GaAs0.5625Sb0.4375/CdS0.6875Se0.3125 on InP(110); HSE06 + SOC; valence band discontinuity ΔEv (positive if higher in GaAs0.5625Sb0.4375): 1.516 eV; calculated band gap of GaAs0.5625Sb0.4375: 0.653 eV; calculated band gap of CdS0.6875Se0.3125: 1.799 eV
lead titanate/Ba0.5Pb0.5Sn0.25Ti0.75O3 heterojunction on PbTiO3(001); a dielectric-dependent hybrid + SOC; valence band discontinuity ΔEv (positive if higher in PbTiO3): 0.377 eV; calculated band gap of PbTiO3: 2.467 eV; calculated band gap of Ba0.5Pb0.5Sn0.25Ti0.75O3: 2.797 eV
Hg0.3125Zn0.6875Se/InP on InP(110); HSE06 + SOC; valence band discontinuity ΔEv (positive if higher in Hg0.3125Zn0.6875Se): -0.127 eV; calculated band gap of Hg0.3125Zn0.6875Se: 1.185 eV; calculated band gap of InP: 1.384 eV
Si0.59375Ge0.28125Sn0.125/germanium heterojunction on Ge(001); HSE06 + SOC; valence band discontinuity ΔEv (positive if higher in Si0.59375Ge0.28125Sn0.125): -0.295 eV; calculated band gap of Si0.59375Ge0.28125Sn0.125: 0.761 eV; calculated band gap of Ge: 0.716 eV
In0.5Ga0.5As0.25P0.75/In0.25Al0.75As0.375P0.625 heterojunction on GaAs(001); HSE06 + SOC; valence band discontinuity ΔEv (positive if higher in In0.5Ga0.5As0.25P0.75): 0.364 eV; calculated band gap of In0.5Ga0.5As0.25P0.75: 1.632 eV; calculated band gap of In0.25Al0.75As0.375P0.625: 1.984 eV
β-Al0.25In0.25Ga1.5O3/β-Ga2O3 heterojunction on β-Al0.25In0.25Ga1.5O3(010); a dielectric-dependent hybrid + SOC (remark: this method failed a lab check: barrier for holes); valence band discontinuity ΔEv (positive if higher in β-Al0.25In0.25Ga1.5O3): 0.004 eV
Hg0.125Zn0.6875Cd0.1875S0.3125Se0.6875/germanium heterojunction on Ge(110); HSE06 + SOC; valence band discontinuity ΔEv (positive if higher in Hg0.125Zn0.6875Cd0.1875S0.3125Se0.6875): -1.465 eV; calculated band gap of Hg0.125Zn0.6875Cd0.1875S0.3125Se0.6875: 1.823 eV; calculated band gap of Ge: 0.716 eV
Al0.75In0.25N/In0.125Al0.25Ga0.625N heterojunction on GaN(0001); HSE06 + SOC (remark: this method failed a lab check: barrier for holes); valence band discontinuity ΔEv (positive if higher in Al0.75In0.25N): -0.166 eV
yttrium scandate/BiY0.5Ga0.5O3 heterojunction on YScO3(001); a dielectric-dependent hybrid + SOC; valence band discontinuity ΔEv (positive if higher in YScO3): -0.959 eV; calculated band gap of YScO3: 6.718 eV; calculated band gap of BiY0.5Ga0.5O3: 3.563 eV
Al0.5625In0.4375P/Ga0.8125Al0.1875As heterojunction on GaAs(001); HSE06 + SOC; valence band discontinuity ΔEv (positive if higher in Al0.5625In0.4375P): -0.701 eV; calculated band gap of Al0.5625In0.4375P: 2.177 eV; calculated band gap of Ga0.8125Al0.1875As: 1.534 eV
β-Al1.25Ga0.75O3/β-Al1.25In0.25Ga0.5O3 on β-Ga2O3(010); a dielectric-dependent hybrid + SOC (remark: this method failed a lab check: barrier for holes); valence band discontinuity ΔEv (positive if higher in β-Al1.25Ga0.75O3): 0.072 eV
Ge0.875Si0.125/gallium arsenide heterojunction on GaAs(110); HSE06 + SOC; valence band discontinuity ΔEv (positive if higher in Ge0.875Si0.125): 0.502 eV; calculated band gap of Ge0.875Si0.125: 0.764 eV; calculated band gap of GaAs: 1.304 eV